Calculated properties

Ba$_2$AgAu$_4$Zn$_3$ [P$\bar{4}$m2, tetragonal] by r2SCAN => free-carrier plasma frequency 4.70 eV, rms Fermi velocity ⟨v_F²⟩^(1/2) 7.19 ×10⁵ m/s, interconnect figure of merit ρλ 16.9 ×10⁻¹⁶ Ω m², ω$_p$,min 3.90 eV, largest principal plasma frequency 5.05 eV, resistivity–mean free path product along the best axis 15.0 ×10⁻¹⁶ Ω m²
ZrNi$_3$Ge$_2$ [P6$_3$/mmc, hexagonal] by r2SCAN => average volume per atom 13.8 Å3/atom